Computed values

Calculations on Ge on Si's site next to Si on N's site in β-Si3N4 (space group P63/m) with PBE0 (remark: some electrons of Ge_Si–Si_N(-3) may be the host's own; Ge_Si–Si_N can rearrange into a lower defect) yield a binding energy (positive if they attract) (Ge_Si(-2) + Si_N(-1) → Ge_Si–Si_N(-3)) of 1.01 eV.

With HSE06, we obtain for a pair made of Al incorporated on the Zr sublattice and La incorporated on the Zr sublattice (Al_Zr–La_Zr) in ordered Hf0.5Zr0.5O2 (space group Pc, no. 7) (modeled as an ordered alloy) (remark: the host may rearrange around Al_Zr–La_Zr(0)) a binding energy (positive if they attract) (between neutral defects) of 1.57 eV.

With PBE0, we obtain for a pair made of N incorporated on the O sublattice and Sc incorporated on the Hf sublattice (N_O–Sc_Hf) in monoclinic HfO2 a binding energy (positive if they attract) (N_O(+2) + Sc_Hf(-1) → N_O–Sc_Hf(+1)) of 0.86 eV and a binding energy (positive if they attract) (N_O(-1) + Sc_Hf(-1) → N_O–Sc_Hf(-2)) of -0.39 eV.

Calculations on Al on Zn's site next to a vacancy of Zn in InGaZnO4 (space group P2/m) (an ordered alloy) with r2SCAN yield a binding energy (positive if they attract) (Al_Zn(+1) + v_Zn(-2) → Al_Zn–v_Zn(-1)) of 0.91 eV.

Calculations on a pair made of P incorporated on the Te sublattice and a missing Cd atom (P_Te–v_Cd) in CdTe with r2SCAN (remark: the host may rearrange around P_Te–v_Cd(-1); P_Te–v_Cd can rearrange into a lower defect) yield a binding energy (positive if they attract) (P_Te(-1) + v_Cd(0) → P_Te–v_Cd(-1)) of 0.24 eV.

Calculations on N on O's site next to a vacancy of O in hexagonal La2O3 (space group P-3m1) with HSE06 (remark: a level of v_O(-1) may be missing; a level of N_O–v_O may be missing) yield a binding energy (positive if they attract) (N_O(-1) + v_O(-1) → N_O–v_O(-2)) of -0.07 eV.

With HSE06, we obtain for a pair made of Zr incorporated on the Ga sublattice and Zr incorporated on the Ga sublattice (Zr_Ga–Zr_Ga) in monoclinic Ga2O3 a binding energy (positive if they attract) (Zr_Ga(+1) + Zr_Ga(+1) → Zr_Ga–Zr_Ga(+2)) of -0.26 eV.

With HSE06, we obtain for a pair made of N incorporated on the O sublattice and N incorporated on the O sublattice (N_O–N_O) in ZrSiO4 (space group I4_1/amd, no. 141) (remark: N_O–N_O(+4) may not be converged; the host may rearrange around N_O–N_O(+4)) a binding energy (positive if they attract) (N_O(+2) + N_O(+2) → N_O–N_O(+4)) of 3.21 eV.

Calculations on a pair made of As incorporated on the N sublattice and a Ga interstitial (As_N–Ga_i) in GaN with HSE06 yield a binding energy (positive if they attract) (As_N(0) + Ga_i(+3) → As_N–Ga_i(+3)) of 0.72 eV and a binding energy (positive if they attract) (As_N(0) + Ga_i(+1) → As_N–Ga_i(+1)) of 0.72 eV.

With r2SCAN, we obtain for a pair made of B incorporated on the Ge sublattice and the H interstitial (B_Ge–H_i) in zinc blende Si0.5Ge0.5 (modeled as an ordered alloy) a binding energy (positive if they attract) (B_Ge(-1) + H_i(+1) → B_Ge–H_i(0)) of 0.80 eV and a binding energy (positive if they attract) (B_Ge(-1) + H_i(-1) → B_Ge–H_i(-2)) of -0.13 eV.

Calculations on a pair made of S on a lattice site and the H interstitial (S_Ge–H_i) in Ge with HSE06 yield a binding energy (positive if they attract) (Fermi level at the valence band's top) of 1.05 eV, a binding energy (positive if they attract) (Fermi level at mid-gap) of 1.71 eV, a binding energy (positive if they attract) (Fermi level at the conduction band's bottom) of 1.19 eV and a binding energy (positive if they attract) (between neutral defects) of 1.71 eV.

With r2SCAN, we obtain for interstitial O next to interstitial O in alpha-quartz SiO2 (space group P3221) a binding energy (positive if they attract) (O_i(0) + O_i(+1) → O_i–O_i(+1)) of 2.14 eV, a binding energy (positive if they attract) (O_i(0) + O_i(0) → O_i–O_i(0)) of 2.07 eV, a binding energy (positive if they attract) (O_i(-1) + O_i(0) → O_i–O_i(-1)) of 1.78 eV and a binding energy (positive if they attract) (O_i(-1) + O_i(-1) → O_i–O_i(-2)) of 0.55 eV.

Calculations on a pair made of Zn incorporated on the Al sublattice and the Cu interstitial (Zn_Al–Cu_i) in α-Al2O3 (space group R-3c, no. 167) with HSE06 (remark: Zn_Al–Cu_i(+2) can rearrange into a lower defect; Zn_Al–Cu_i can rearrange into a lower defect) yield a binding energy (positive if they attract) (Fermi level at the valence band's top) of -0.03 eV.

Calculations on As on Si's site next to interstitial Si in diamond cubic Si (space group Fd-3m) with HSE06 yield a binding energy (positive if they attract) (As_Si(+1) + Si_i(+2) → As_Si–Si_i(+3)) of -0.74 eV and a binding energy (positive if they attract) (As_Si(+1) + Si_i(0) → As_Si–Si_i(+1)) of 0.26 eV.

Calculations on a pair made of O incorporated on the C sublattice and O incorporated on the C sublattice (O_C–O_C) in 4H-SiC with r2SCAN (remark: O_C–O_C(+4) may not be converged) yield a binding energy (positive if they attract) (O_C(+2) + O_C(+2) → O_C–O_C(+4)) of -1.59 eV.

With HSE06, we obtain for a pair made of F incorporated on the O sublattice and a missing Ti atom (F_O–v_Ti) in rutile TiO2 (remark: sensitive to the host's soft mode; F_O–v_Ti can rearrange into a lower defect) a binding energy (positive if they attract) (F_O(+1) + v_Ti(-4) → F_O–v_Ti(-3)) of 0.34 eV.